First-principles data

CHGNet 0.3.0 (machine-learned potential) predicts that the magnesium lanthanum cobalt oxide MgLa2CoO6 (R-3) has a cell volume V (hexagonal axes, 30 atoms) of 352.7 Å³ and a volume per atom of 11.76 Å³.

PET-OMat-S (machine-learned potential) gives HgGa2S2Se2 (C2) a cell volume V (Z = 2) of 356.3 Å³ and a volume per atom of 25.45 Å³.